Calculated properties

crystal  space group  functional  result
Cs2NaNi3RhTe6  #166  r2SCAN  cell volume V (hexagonal axes) 1145 Å³; number of atoms in the cell 39
chalcopyrite CuInTe2  -  BEEF-vdW  volume of the unit cell (Z = 4) 514.2 Å³
pyrite-type ZnS2  -  MACE-MPA-0 (machine-learned potential)  unit cell volume (12 atoms) 219.9 Å³
Ga2AlSb3  #119  PBEsol  unit cell volume 345.9 Å³; number of formula units Z 2
FePtPdNi  Cmmm  PET-OMat-S (machine-learned potential)  volume of the conventional unit cell (Z = 4) 218.1 Å³
PdNi4  #12  PBEsol  unit cell volume (Z = 2) 113.2 Å³; volume per atom 11.32 Å³
Ti2Au2C  #164  r2SCAN  unit cell volume 73.60 Å³; number of formula units Z 1; volume per atom 14.72 Å³
La3NpO8  #36  r2SCAN  unit-cell volume (48 atoms) 712.3 Å³; volume per atom 14.84 Å³
ZnIn2SnAs4  #121  PBEsol  cell volume V 426.4 Å³; number of atoms in the cell 16
Mg2LaZnP3  #194  PET-OMAD-S+D3(BJ) (machine-learned potential)  unit cell volume 299.9 Å³; number of atoms in the cell 14
NaTiVO5  #31  r²SCAN+rVV10  volume of the unit cell (Z = 2) 192.0 Å³
BaMn3Se4  #121  r2SCAN  cell volume 425.0 Å³; number of atoms in the cell 16
CmCdO2  #123  HSEsol  cell volume (4 atoms) 58.98 Å³
WNb4  #12  MACE-MPA-0 (machine-learned potential)  unit-cell volume (10 atoms) 177.6 Å³
Tl3TaTe4  #217  r²SCAN+rVV10  cell volume (Z = 2) 569.0 Å³; volume per atom 35.56 Å³
Al3O4(OH)  #9  r2SCAN  unit cell volume (Z = 4) 281.9 Å³
BaY2MgO5  Immm  r2SCAN  volume of the conventional unit cell 247.5 Å³; number of atoms in the cell 18; volume per atom 13.75 Å³
CaLaNiN  #63  r2SCAN  unit cell volume 315.8 Å³; number of atoms in the cell 16; volume per atom 19.74 Å³
Cd5Hg2Se2Te5  #160  Stillinger-Weber (force field)  conventional cell volume (hexagonal axes, Z = 3) 1348 Å³; volume per atom 32.11 Å³
BaPaBr6  #12  r²SCAN+rVV10  conventional cell volume 613.8 Å³; number of formula units Z 2; volume per atom 38.36 Å³
KNi2Ir3S8  C2/m  LDA  cell volume V 473.5 Å³; number of formula units Z 2; volume per atom 16.91 Å³
KBF4  #141  r²SCAN+rVV10  conventional cell volume (Z = 4) 346.1 Å³
Ti6Pb2O  #164  r2SCAN  cell volume (Z = 1) 149.3 Å³
CdSc2HfO6  #187  vdW-DF3-opt1  unit cell volume (Z = 1) 131.9 Å³